DFT results

| crystal | space group | functional | mixing energy relative to In3GaAl4Sb8 and In3GaAl4As8 in the Pm structure [meV/atom] |
|---|---|---|---|
| ordered In0.375Ga0.125Al0.5Sb0.125As0.875 | Pm, no. 6 | HSE06 | 24.41 |